{"compound": "Mn₃N", "space_group": "No. 182", "method": "MACE-MPA-0 (machine-learned potential)", "volume [Å^3/atom]": 9.8}
{"compound": "Ba₂SrAl₂P₄", "space_group": "No. 12", "method": "r2SCAN+rVV10 and r2SCAN", "wavenumber ν̃ of the most intense IR line [cm⁻¹]": 297, "IR intensity of the most intense mode [km/mol]": 1207, "total infrared absorption intensity [km/mol]": 5034, "maximum polar-mode LO frequency ω_LO [cm⁻¹]": 457}
{"compound": "Hf2Zr2NbS10", "space_group": "P-3m1", "system": "neutral Nb interstitial, 45-atom cell", "method": "r2SCAN+D3(BJ)", "largest atomic shift in the host crystal [Å]": 0.112}
{"compound": "NbNi₂", "space_group": "No. 191", "system": "P = 12 GPa", "method": "HSE06", "volume [Å^3/atom]": 12.1}
{"compound": "cubic SrS(100) covered by η′-Cu₆Sn₅(110)", "method": "r2SCAN+rVV10", "remark": "this method failed a lab check: work of separation", "work of separation W_sep [J/m^2]": 0.745}
{"compound": "CsTi₂Cl₇", "space_group": "No. 13", "system": "T/K = 300", "method": "r2SCAN+U+rVV10", "phononic part of the thermal conductivity for heat flow along the crystallographic a axis [W/m-K]": 0.63, "lattice thermal conductivity along the b axis [W/m-K]": 1.2, "κ_ph ∥ c [W/m-K]": 1.1}
{"compound": "rhombohedral RbPrSe₂(101̄1) covered by tetragonal Ta₅Si₃(110)", "method": "r2SCAN+rVV10", "remark": "this method failed a lab check: work of separation", "work of separation W_sep [J/m^2]": 1.25}
{"compound": "Ge₅Si₁₁", "space_group": "No. 1", "system": "N_Ge center, at (0.0, 0.87, 0.37), Wyckoff 1a", "method": "r2SCAN with HSE06 band edges", "spectral width of the emission at T = 300 K (h⁺ capture, initial q = -1) [eV]": 0.29}
{"compound": "MgInAlS₄", "space_group": "No. 82", "system": "T/K = 600", "method": "r2SCAN", "wavenumber below which modes carry 50% of the heat in a polycrystal with 100 nm grains [cm⁻¹]": 50, "wavenumber below which modes carry 90% of the heat in a polycrystal with 100 nm grains [cm⁻¹]": 115}
{"compound": "CdSnAsP", "space_group": "I212121", "system": "Sn on Cd's site", "method": "HSE06", "remark": "further charges may be stable", "(+2/+1) level relative to the valence band maximum [eV]": 0.73, "(+2/+1) level's depth below the conduction band minimum [eV]": 0.02, "(+1/0) level relative to the valence band maximum [eV]": 0.75, "(+1/0) level's depth below the conduction band minimum [eV]": 0.00}
{"compound": "LaRh₃Ga₂", "space_group": "No. 191", "method": "r2SCAN", "volume [Å^3/atom]": 17.5}
{"compound": "FeNi₄", "space_group": "No. 87", "method": "r2SCAN", "Fe-3d N(E_F) per eV per Fe atom": 0.66, "Ni-3d N(E_F) per eV per Ni atom": 0.96}
{"compound": "Fe5Co3", "space_group": "I4/mmm", "system": "(100) surface, 7.9 Å film", "method": "HSE06", "workfunction [eV]": 4.69}
{"compound": "Li₄PtIrO₆", "space_group": "No. 5", "method": "r2SCAN", "d_NN(Ir–O) [Å]": 1.98, "d_NN(Pt–O) [Å]": 2.02, "d_NN(Li–O) [Å]": 2.06}
{"compound": "Au₃Cu", "space_group": "No. 139", "method": "HSE06", "lowest optical-branch frequency at the BZ center (negative for an imaginary mode) [cm⁻¹]": 73.60}
{"compound": "V₂Ag₃Sb₄", "space_group": "No. 194", "system": "121Sb Mössbauer parameters", "method": "r2SCAN", "average Mössbauer isomer shift (IS) referenced to InSb [mm/s]": -0.36}
{"compound": "MoSi2-type Au₂Al", "space_group": "No. 139", "system": "+1% (001) biaxial strain, out-of-plane dimension fixed", "method": "PBEsol", "lowest optical-branch frequency at the BZ center (negative for an imaginary mode) [cm⁻¹]": 87.38}
{"compound": "TaCuGe", "space_group": "Pnma", "method": "r2SCAN", "interband part of Im ε(ω) at a photon energy of 3 eV": 15, "interband part of Im ε(ω) at a photon energy of 5 eV": 11}
{"compound": "Co₂HfSi₂", "space_group": "No. 139", "method": "r2SCAN+SOC", "electronic DOS in a window of about ±0.2 eV centered on the Fermi energy [states/eV per atom]": 0.429}
{"compound": "SrAuO2", "space_group": "Pmma", "method": "r2SCAN", "CIE 1976 lightness": 69, "CIE a*": 1, "CIELAB b* (+ yellow, − blue)": 6, "CIELAB chroma C*": 6}
{"compound": "SnFBr", "space_group": "C2/m", "system": "at 6 GPa", "method": "rVV10", "unit-cell edge length a [Å]": 5.721, "cell parameter along the b axis [Å]": 5.721, "lattice parameter c [Å]": 7.325, "theoretical density [g cm⁻³]": 6.028, "volume change [%]": -11.80}
{"compound": "Ca₂Ni₂Al", "space_group": "No. 15", "method": "r2SCAN", "volume [Å^3/atom]": 19.5}
{"compound": "Mn₃O₅F", "space_group": "No. 12", "method": "r2SCAN+U", "d_NN(Mn–O) [Å]": 1.87, "d_NN(Mn–F) [Å]": 2.00}
{"compound": "B11 TiAg", "space_group": "P4/nmm", "system": "+2.4% uniaxial strain along [110]", "method": "HSE06", "calculated bandgap energy [eV]": 0.00}